DFT results

## cubic SrTiO3(110)/cubic Rb2SnCl6(110)
r²SCAN+rVV10 results
work of separation: 0.401 J/m²
shortest film–substrate distance: 2.74 Å
potential step due to the interface dipole: 0.751 eV

## Fm-3m ScS(100) on Fm-3m MgS(100), fit 2
r²SCAN+rVV10 results
remark: this method failed a lab check: work of separation
work of separation: 0.396 J/m²